DFT results

monoclinic HgMoO4 (mercury(II) molybdate) (C2/c, monoclinic), 300 K; DFT (r2SCAN); lattice thermal conductivity κ_L of an individual 100 nm crystallite along the a axis: 3.3 W/mK; lattice thermal conductivity along the b axis within a single 100 nm grain: 1.2 W/mK; intragranular κ_lat along the c axis (grain size 100 nm): 2.8 W/mK
triclinic AgGeF6 (P-1, triclinic), 300 K; DFT (r2SCAN); lattice thermal conductivity κ_L of an individual 100 nm crystallite along the a axis: 2.8 W/mK; lattice thermal conductivity along the b axis within a single 100 nm grain: 2.2 W/mK; intragranular κ_lat along the c axis (grain size 100 nm): 3.4 W/mK
trigonal CaGeSeO6 (P312, trigonal), 600 K; DFT (r2SCAN); lattice thermal conductivity κ_L of an individual 100 nm crystallite along the a axis: 6.3 W/mK; lattice thermal conductivity along the b axis within a single 100 nm grain: 6.3 W/mK; intragranular κ_lat along the c axis (grain size 100 nm): 2.6 W/mK
monoclinic SrCu2(TeO3)2Cl2 (P21, monoclinic), 300 K; DFT (r2SCAN); lattice thermal conductivity κ_L of an individual 100 nm crystallite along the a axis: 1.2 W/mK; lattice thermal conductivity along the b axis within a single 100 nm grain: 1.1 W/mK; intragranular κ_lat along the c axis (grain size 100 nm): 1.2 W/mK